First-principles data

A (001) film of YCoAl2 (about 14 Å thick, with Si for the outermost Al) was studied in HISS, where its density of states within about 0.2 eV of the Fermi energy equals 0.403 states/eV per atom.
Ti3InSi2 (P4/mmm) (on the lattice of Ti3InAl2) was studied in DFT (LDA), where its density of states within about 0.2 eV of the Fermi energy equals 0.681 states/eV per atom.
Within r²SCAN+rVV10, Y3Rh2PdIn3 (P-62m) is found to have a density of states within about 0.2 eV of the Fermi energy of 0.568 states/eV per atom.
MgTiAuZn (F-43m) (on the lattice of MgZrAuZn) was studied in MS2, where its density of states within about 0.2 eV of the Fermi energy equals 0.515 states/eV per atom and its mean magnitude of the group velocity on the Fermi surface equals 4.159 10⁵ m/s.